First-principles data

[r2SCAN meta-GGA] RbKBaSrI6 in R3: ρ = 3.555 g cm⁻³, average nearest-neighbour interatomic distance = 3.369 angstrom, a-axis lattice constant = 8.877 angstrom, lattice parameter c = 22.82 angstrom, average distance between K and its 6 nearest neighbours = 3.592 angstrom, average distance between Rb and its 6 nearest neighbours = 3.705 angstrom
[r2SCAN meta-GGA] Sr2Rh6P5 in I4/mmm: resistivity–mean free path product along the worst axis = 33.0 ×10⁻¹⁶ Ω m²
[r²SCAN with HSE06 band edges] LaBiCu2O2Se2 in P4mm, N replacing O, Δμ at the growth limit of lowest defect ΔH_f: defect formation energy at the valence band maximum (q = 0) = 3.23 eV, defect formation energy at the valence band maximum (q = -1) = 3.24 eV
[r2SCAN meta-GGA] BaCa2WN4 in Pmn2_1: frequency of the strongest IR mode = 689 cm⁻¹, intensity of the strongest infrared line = 2285 km/mol, total infrared intensity = 8158 km/mol, maximum polar-mode LO frequency ω_LO = 898 cm⁻¹